Simulation summary

When gamma-CuBr (space group F-43m) is calculated with the RPA on the rivals' mixture (on r2SCAN's orbitals), the energy above the mixture of competing phases (RPA) is -58 meV per atom.